DFT (PBEsol) run on Cd4S3Se4Sn3 in R3m finished: conventional cell volume (hexagonal axes, Z = 3) = 960.6 Å³
DFT (r2SCAN) run on Ag2AuBaZn in Imm2 finished: conventional cell volume = 240.3 Å³, number of formula units Z = 2, volume per atom = 24.03 Å³
DFT (r2SCAN) run on Mo2TaTi in P2/m finished: conventional cell volume = 65.15 Å³, number of atoms in the cell = 4, volume per atom = 16.29 Å³
OFR2 run on Al2MnRu in Fm-3m finished: conventional cell volume = 215.0 Å³, number of atoms in the cell = 16